Simulation summary

compound & space group & functional & total spin moment [μB per formula unit] \\
\hline
tetragonal CdGe₂MgP₄ & No. 82 & r2SCAN+rVV10 & 0.00 \\
trigonal Ag₂BaMnO₈V₂ & No. 147 & r2SCAN+U & 5.00 \\
spinel mercury chromium sulfide & - & GGA-PBEsol & 5.99 \\
IrP3O9 & P-1 & HSE & 0.00 \\